| crystal | symmetry | case | theory | result |
|---|---|---|---|---|
| Hf9Mo4Fe | P63/mmc | - | r2SCAN meta-GGA | E above hull 13 meV/atom; cohesive energy Ec 6.12 eV/atom; DOS(EF) 0.98 per eV per atom; bare electronic specific heat coefficient γ 32.5 mJ/(mol K²); density ρ 12.45 g/cm3; spin-orbit-corrected formation energy per atom -0.092 eV/atom |
| Y2ZnRhO6 | P21/c, monoclinic | - | r2SCAN meta-GGA | vibrational entropy at 50 K 11 J/(mol K); vibrational entropy at 100 K 48 J/(mol K); vibrational entropy at 200 K 131 J/(mol K); vibrational entropy at 298 K 203 J/(mol K); vibrational entropy at 600 K 357 J/(mol K); vibrational entropy at 1000 K 480 J/(mol K) |
| W3O7(PO4) | P212121, orthorhombic | - | r2SCAN+U | E above hull 0.0 meV/atom; DOS(EF) 0.07 per eV per atom; bare electronic specific heat coefficient γ 2.6 mJ/(mol K²); density ρ 6.10 g/cm3; electronic density of states N(EF) with SO coupling 0.09 per eV per atom |
| HfNi4S4 | I-42m, tetragonal | (110) plane strained biaxially by +0.5% | PBEsol+DMFT | γel 62.550 mJ/(mol K²) |